{"formula": "ZnMg3O4", "sg": "Cm, #8", "case": "Al_Mg center, 2a position (0.25, 0, 0.92), optimal growth conditions for forming this defect", "xc": "r2SCAN with HSE06 band edges", "remark": "further charges may be stable", "formation energy (charge +1, Fermi level at VBM) [eV]": -3.07, "formation energy (charge 0, Fermi level at VBM) [eV]": 1.14}
{"formula": "ZnLa2BaS5", "sg": "I4/mcm, #140", "case": "Y_Ba center, growth conditions most conducive to defect formation", "xc": "r2SCAN with HSE06 band edges", "formation energy (charge +1, Fermi level at VBM) [eV]": -0.17, "formation energy (charge 0, Fermi level at VBM) [eV]": 2.15}
{"formula": "In3AlP4", "sg": "P-43m", "case": "O on P's site, in the growth that favours it most", "xc": "r2SCAN with HSE06 band edges", "formation energy (charge +1, Fermi level at VBM) [eV]": 2.02, "formation energy (charge -1, Fermi level at VBM) [eV]": 4.51, "formation energy (charge -2, Fermi level at VBM) [eV]": 7.00}
{"formula": "Al2CuAgTe4", "sg": "I-4, #82", "case": "Mn_Cu center, growth conditions most conducive to defect formation", "xc": "r2SCAN+rVV10 with HSE06 band edges", "formation energy (charge -1, Fermi level at VBM) [eV]": 3.65}
{"formula": "ottemannite Sn2S3", "sg": "Pnma", "case": "S vacancy, site 4c at 0.28 0.25 0.71, in the growth that favours it most", "xc": "r2SCAN+rVV10 with HSE06 band edges", "remark": "further charges may be stable", "formation energy (charge +2, Fermi level at VBM) [eV]": 0.58, "formation energy (charge 0, Fermi level at VBM) [eV]": 1.22}
{"formula": "terbium orthotantalate (TbTaO4)", "sg": "C2/c, #15", "case": "Mg_Tb center, growth conditions most conducive to defect formation", "xc": "r2SCAN with HSE06 band edges", "remark": "further charges may be stable", "formation energy (charge +3, Fermi level at VBM) [eV]": -0.03, "formation energy (charge +2, Fermi level at VBM) [eV]": 0.89, "formation energy (charge +1, Fermi level at VBM) [eV]": 2.34, "formation energy (charge 0, Fermi level at VBM) [eV]": 2.57, "formation energy (charge -1, Fermi level at VBM) [eV]": 3.46}
{"formula": "ZnSr2O3", "sg": "Pnma, #62", "case": "O_i center, growth conditions most conducive to defect formation", "xc": "r2SCAN with HSE06 band edges", "remark": "further charges may be stable", "formation energy (charge +1, Fermi level at VBM) [eV]": 1.24, "formation energy (charge 0, Fermi level at VBM) [eV]": 1.90, "formation energy (charge -1, Fermi level at VBM) [eV]": 4.74, "formation energy (charge -2, Fermi level at VBM) [eV]": 7.42}
{"formula": "MgSrSi", "sg": "Pnma, #62", "case": "Si_i center, growth conditions most conducive to defect formation", "xc": "r2SCAN with HSE06 band edges", "remark": "further charges may be stable", "formation energy (charge +2, Fermi level at VBM) [eV]": 2.25, "formation energy (charge +1, Fermi level at VBM) [eV]": 2.49, "formation energy (charge 0, Fermi level at VBM) [eV]": 2.46}
{"formula": "Sr6Y2Ga4O15", "sg": "C2", "case": "Mg on Y's site, in the growth that favours it most", "xc": "r2SCAN with HSE06 band edges", "formation energy (charge +1, Fermi level at VBM) [eV]": 0.49, "formation energy (charge -1, Fermi level at VBM) [eV]": 2.52}
{"formula": "PNF2", "sg": "Cmc2_1, #36", "case": "N_F center, growth conditions most conducive to defect formation", "xc": "r2SCAN+rVV10 with HSE06 band edges", "formation energy (charge +1, Fermi level at VBM) [eV]": 2.52, "formation energy (charge 0, Fermi level at VBM) [eV]": 4.58, "formation energy (charge -1, Fermi level at VBM) [eV]": 8.08, "formation energy (charge -2, Fermi level at VBM) [eV]": 12.68}
{"formula": "chalcopyrite BeGeP2", "case": "V_P center, growth conditions most conducive to defect formation", "xc": "r2SCAN with HSE06 band edges", "formation energy (charge +1, Fermi level at VBM) [eV]": 1.60, "formation energy (charge 0, Fermi level at VBM) [eV]": 2.14, "formation energy (charge -1, Fermi level at VBM) [eV]": 3.25}
{"formula": "RhNbGe", "sg": "F-43m, #216", "case": "Sb_Ge center, growth conditions most conducive to defect formation", "xc": "r2SCAN with HSE06 band edges", "remark": "further charges may be stable", "formation energy (charge +1, Fermi level at VBM) [eV]": -0.74, "formation energy (charge 0, Fermi level at VBM) [eV]": 0.59}
{"formula": "hafnium(IV) sulfide (HfS2)", "sg": "P6_3/mmc, #194", "case": "V_Hf center, growth conditions most conducive to defect formation", "xc": "r2SCAN+rVV10 with HSE06 band edges", "formation energy (charge +2, Fermi level at VBM) [eV]": 2.64, "formation energy (charge +1, Fermi level at VBM) [eV]": 3.05, "formation energy (charge 0, Fermi level at VBM) [eV]": 3.23, "formation energy (charge -1, Fermi level at VBM) [eV]": 4.64, "formation energy (charge -2, Fermi level at VBM) [eV]": 5.78, "formation energy (charge -3, Fermi level at VBM) [eV]": 8.00}
{"formula": "BaPdTeO6", "sg": "P312", "case": "Pd on Te's site, in equilibrium with the phases into which the crystal would decompose", "xc": "r2SCAN with HSE06 band edges", "formation energy (charge -1, Fermi level at VBM) [eV]": 4.96, "formation energy (charge -2, Fermi level at VBM) [eV]": 7.43}
{"formula": "LaSb3O9", "sg": "Cmcm, #63", "case": "H_i center, growth conditions most conducive to defect formation", "xc": "r2SCAN with HSE06 band edges", "remark": "further charges may be stable", "formation energy (charge +1, Fermi level at VBM) [eV]": -2.08}
{"formula": "Bi2Ca2Se5", "sg": "P-3m1, #164", "case": "V_Bi center, growth conditions most conducive to defect formation", "xc": "r2SCAN+rVV10 with HSE06 band edges", "remark": "further charges may be stable", "formation energy (charge +1, Fermi level at VBM) [eV]": 1.22, "formation energy (charge 0, Fermi level at VBM) [eV]": 2.25, "formation energy (charge -1, Fermi level at VBM) [eV]": 2.77, "formation energy (charge -3, Fermi level at VBM) [eV]": 3.38}
{"formula": "BeLiN", "sg": "P2_1/c, #14", "case": "Co_Li center, growth conditions most conducive to defect formation", "xc": "r2SCAN with HSE06 band edges", "formation energy (charge +3, Fermi level at VBM) [eV]": 0.02, "formation energy (charge +2, Fermi level at VBM) [eV]": -0.68, "formation energy (charge +1, Fermi level at VBM) [eV]": -0.20, "formation energy (charge 0, Fermi level at VBM) [eV]": 1.89, "formation energy (charge -1, Fermi level at VBM) [eV]": 5.58, "formation energy (charge -2, Fermi level at VBM) [eV]": 10.04}
{"formula": "zinc telluride (ZnTe)", "sg": "F-43m, #216", "case": "Al_Zn center, growth conditions most conducive to defect formation", "xc": "r2SCAN+rVV10 with HSE06 band edges", "formation energy (charge +1, Fermi level at VBM) [eV]": -0.84, "formation energy (charge -1, Fermi level at VBM) [eV]": 3.52}
{"formula": "TaAlCaO5", "sg": "C2/c, #15", "case": "Al_Ta center, growth conditions most conducive to defect formation", "xc": "r2SCAN with HSE06 band edges", "formation energy (charge -1, Fermi level at VBM) [eV]": 4.36, "formation energy (charge -2, Fermi level at VBM) [eV]": 6.34}
{"formula": "BiAgCa", "sg": "P6_3mc, #186", "case": "V_Ag center, growth conditions most conducive to defect formation", "xc": "r2SCAN+rVV10 with HSE06 band edges", "remark": "Its formation energy is below zero at every Fermi level, so either the crystal takes up this defect in bulk, or a competing phase that would limit it isn't listed", "formation energy (charge 0, Fermi level at VBM) [eV]": -0.38, "formation energy (charge -1, Fermi level at VBM) [eV]": -0.38}
{"formula": "Cd2Ge2As3P", "sg": "C2, #5", "case": "Sb_Ge center, growth conditions most conducive to defect formation", "xc": "r2SCAN+rVV10 with HSE06 band edges", "formation energy (charge +1, Fermi level at VBM) [eV]": 0.36, "formation energy (charge 0, Fermi level at VBM) [eV]": 1.18, "formation energy (charge -1, Fermi level at VBM) [eV]": 2.51}
{"formula": "silicon(IV) sulfide (SiS2)", "sg": "P2_1/c, #14", "case": "P_Si center, growth conditions most conducive to defect formation", "xc": "r2SCAN+rVV10 with HSE06 band edges", "formation energy (charge +1, Fermi level at VBM) [eV]": -1.35, "formation energy (charge 0, Fermi level at VBM) [eV]": 1.08, "formation energy (charge -1, Fermi level at VBM) [eV]": 3.68}
{"formula": "Al11O15N", "sg": "P1, #1", "case": "N_Al center, 1a position (0.52, 0.24, 0.86), optimal growth conditions for forming this defect", "xc": "r2SCAN with HSE06 band edges", "remark": "further charges may be stable", "formation energy (charge +1, Fermi level at VBM) [eV]": 6.66, "formation energy (charge 0, Fermi level at VBM) [eV]": 7.76, "formation energy (charge -1, Fermi level at VBM) [eV]": 11.08, "formation energy (charge -2, Fermi level at VBM) [eV]": 14.51, "formation energy (charge -3, Fermi level at VBM) [eV]": 19.00}
{"formula": "inverse spinel magnesium gallium oxide", "sg": "Imma, #74", "case": "V_O center, 8i site at (0.24, 0.25, 0.0), under the growth conditions most favorable for the defect", "xc": "r2SCAN with HSE06 band edges", "remark": "further charges may be stable", "formation energy (charge +2, Fermi level at VBM) [eV]": -3.99, "formation energy (charge +1, Fermi level at VBM) [eV]": -1.10, "formation energy (charge 0, Fermi level at VBM) [eV]": 1.87}